First-principles data

K₂MgCoH₆ (P3̄m1), at 7.5 GPa by PBEsol+DMFT => Sommerfeld coefficient γ 9.47 mJ/(mol K²)
Mg5Pd3 (I4/mcm) by DFT-r2SCAN => E_hull 43 meV per atom, cohesive energy (E_coh) 3.14 eV/atom, DOS at the Fermi level 0.37 per eV per atom, band value of the electronic specific heat coefficient 7.04 mJ/(mol K²), calculated density 5.20 g/cm3
WVS₄ (Pmma), 2D sheet, 1 layer by PBEsol+DMFT => Sommerfeld coefficient γ 7.788 mJ/(mol K²)
VMoP (Pnma) by DFT-r2SCAN => E_hull 32 meV per atom, cohesive energy (E_coh) 5.21 eV/atom, DOS at the Fermi level 0.82 per eV per atom, band value of the electronic specific heat coefficient 5.82 mJ/(mol K²), calculated density 7.46 g/cm3
Ca2Ni3As (R-3m), on the lattice of Ca2Rh3As by PBEsol+DMFT => Sommerfeld coefficient γ 11.874 mJ/(mol K²)
non-crystalline Ta₀.₉₄Al₀.₀₆O₂.₄₄ by r2SCAN+rVV10 (remark: a learned potential made the glass) => vibrational entropy S_vib at 300 K 2.43 k_B per atom, zero-point energy 72.6 meV per atom
VCoGe (P4₂/mmc) by PBEsol+DMFT => Sommerfeld coefficient γ 6.726 mJ/(mol K²)
Y₂NiRhO₆ (P2₁/c) by r2SCAN+U => Cv (T = 50 K) 25 J/(mol K), Cv (T = 100 K) 78 J/(mol K), Cv (T = 200 K) 157 J/(mol K), Cv (T = 298 K) 197 J/(mol K), Cv (T = 600 K) 234 J/(mol K), Cv (T = 1000 K) 244 J/(mol K)
Pd2AuGa4 (C2/m) by DFT-r2SCAN => E_hull 71 meV per atom, cohesive energy (E_coh) 3.68 eV/atom, DOS at the Fermi level 0.32 per eV per atom, band value of the electronic specific heat coefficient 5.32 mJ/(mol K²), calculated density 9.46 g/cm3, energy of formation including the spin-orbit interaction -0.404 eV/atom
La3RuAu (Pnma) by DFT-r2SCAN => E_hull 0.0 meV per atom, cohesive energy (E_coh) 4.87 eV/atom, DOS at the Fermi level 0.68 per eV per atom, band value of the electronic specific heat coefficient 8.00 mJ/(mol K²), calculated density 8.19 g/cm3, energy of formation including the spin-orbit interaction -0.570 eV/atom
PaVCo₂H₆ (R3̄m) by DFT-r2SCAN => E_hull 0.0 meV per atom, cohesive energy (E_coh) 3.76 eV/atom, DOS at the Fermi level 0.21 per eV per atom, band value of the electronic specific heat coefficient 5.0 mJ/(mol K²), calculated density 8.59 g/cm3, energy of formation including the spin-orbit interaction -0.317 eV/atom
Na₂CuVO₄ (Pmn2₁) by r2SCAN, harmonic, at constant volume => harmonic heat capacity C_V at 298 K (r2SCAN) 158.4 J/(mol K)
Hf₂VS₄Se₂ (P3m1) by PBEsol+DMFT => Sommerfeld coefficient γ 18.621 mJ/(mol K²)
a-Fe₀.₆₁B₀.₂₄Si₀.₁₅ by DFT-r2SCAN (remark: a learned potential made the glass) => vibrational entropy S_vib at 300 K 2.71 k_B per atom, zero-point energy 55.2 meV per atom
SrCaPdAu (F-43m) by DFT-r2SCAN => E_hull 78 meV per atom, cohesive energy (E_coh) 3.53 eV/atom, DOS at the Fermi level 0.54 per eV per atom, band value of the electronic specific heat coefficient 5.08 mJ/(mol K²), calculated density 7.27 g/cm3, energy of formation including the spin-orbit interaction -0.675 eV/atom
HfTi2IrAu2Al3 (Amm2) by DFT-r2SCAN => E_hull 20 meV per atom, cohesive energy (E_coh) 5.22 eV/atom, DOS at the Fermi level 0.53 per eV per atom, band value of the electronic specific heat coefficient 11.34 mJ/(mol K²), calculated density 10.28 g/cm3, energy of formation including the spin-orbit interaction -0.753 eV/atom
Y₂Rh₃Pt (R3̄m) by DFT-r2SCAN => E_hull 0.0 meV per atom, cohesive energy (E_coh) 5.93 eV/atom, DOS at the Fermi level 0.65 per eV per atom, band value of the electronic specific heat coefficient 9.18 mJ/(mol K²), calculated density 10.59 g/cm3, energy of formation including the spin-orbit interaction -0.888 eV/atom
Ta5W (C2/m) by DFT-r2SCAN => E_hull 11 meV per atom, cohesive energy (E_coh) 7.99 eV/atom, DOS at the Fermi level 1.03 per eV per atom, band value of the electronic specific heat coefficient 14.58 mJ/(mol K²), calculated density 17.07 g/cm3, energy of formation including the spin-orbit interaction -0.033 eV/atom
Y5Sc4Rh4 (I4/m) by DFT-r2SCAN => E_hull 54 meV per atom, cohesive energy (E_coh) 5.11 eV/atom, DOS at the Fermi level 0.97 per eV per atom, band value of the electronic specific heat coefficient 29.6 mJ/(mol K²), calculated density 5.79 g/cm3
LaZn3Ga (I4mm) by DFT-r2SCAN => E_hull 0.0 meV per atom, cohesive energy (E_coh) 2.73 eV/atom, DOS at the Fermi level 0.37 per eV per atom, band value of the electronic specific heat coefficient 4.30 mJ/(mol K²), calculated density 6.93 g/cm3
ZrSnF₆ (P2/c) by r2SCAN+rVV10 => Cv (T = 50 K) 35.2 J/(mol K), Cv (T = 100 K) 86.4 J/(mol K), Cv (T = 200 K) 147.2 J/(mol K), Cv (T = 298 K) 171.2 J/(mol K), Cv (T = 600 K) 192.0 J/(mol K), Cv (T = 1000 K) 196.8 J/(mol K)
Mo₄TaN₄ (I4/m) by PBEsol+DMFT => Sommerfeld coefficient γ 7.389 mJ/(mol K²)
Ni₂CuAl₃ (P4/mmm) by DFT-r2SCAN => E_hull 13 meV per atom, cohesive energy (E_coh) 4.54 eV/atom, DOS at the Fermi level 0.30 per eV per atom, band value of the electronic specific heat coefficient 4.32 mJ/(mol K²), calculated density 5.99 g/cm3
LaRu₂AsP (I4mm) by PBEsol+DMFT => Sommerfeld coefficient γ 5.655 mJ/(mol K²)
Ag9Au2Zn (P4/mmm) by DFT-r2SCAN => E_hull 22 meV per atom, cohesive energy (E_coh) 2.89 eV/atom, DOS at the Fermi level 0.26 per eV per atom, band value of the electronic specific heat coefficient 7.3 mJ/(mol K²), calculated density 11.61 g/cm3, energy of formation including the spin-orbit interaction -0.041 eV/atom
BaEuAu2 (Pmn21) by DFT-r2SCAN => E_hull 14 meV per atom, cohesive energy (E_coh) 3.58 eV/atom, DOS at the Fermi level 0.66 per eV per atom, band value of the electronic specific heat coefficient 6.24 mJ/(mol K²), calculated density 9.40 g/cm3, energy of formation including the spin-orbit interaction -0.815 eV/atom
Sr₂Ag₃In (Cm) by DFT-r2SCAN => E_hull 30 meV per atom, cohesive energy (E_coh) 2.78 eV/atom, DOS at the Fermi level 0.63 per eV per atom, band value of the electronic specific heat coefficient 8.88 mJ/(mol K²), calculated density 6.39 g/cm3
A15 V₃Au by PBEsol+DMFT => Sommerfeld coefficient γ 38.468 mJ/(mol K²)
CaMgSn (P4/nmm) by DFT-PBEsol => minimum optical phonon frequency ω_min at the Γ point (imaginary modes negative) 76.61 1/cm, average linear thermal expansion coefficient at 300 K 16.57 10⁻⁶/K, linear thermal expansion coefficient perpendicular to the c axis at 300 K 17.03 10⁻⁶/K, c-axis coefficient of thermal expansion (CTE) at 300 K 15.64 10⁻⁶/K, Grüneisen coefficient at a temperature of 300 K 1.426, isobaric heat capacity at 300 K 73.23 J/(mol K)
GdCoGe₃ (I4mm) by PBEsol+DMFT => Sommerfeld coefficient γ 4.150 mJ/(mol K²)
Nb₁₂P₇ (P6̄) by DFT-r2SCAN => E_hull 14 meV per atom, cohesive energy (E_coh) 6.27 eV/atom, DOS at the Fermi level 0.32 per eV per atom, band value of the electronic specific heat coefficient 14.2 mJ/(mol K²), calculated density 7.40 g/cm3
BaGdCuSe₃ (Cmcm) by r2SCAN+rVV10 => Cv (T = 50 K) 65.4 J/(mol K), Cv (T = 100 K) 115.2 J/(mol K), Cv (T = 200 K) 139.8 J/(mol K), Cv (T = 298 K) 145.2 J/(mol K), Cv (T = 600 K) 148.2 J/(mol K), Cv (T = 1000 K) 149.4 J/(mol K)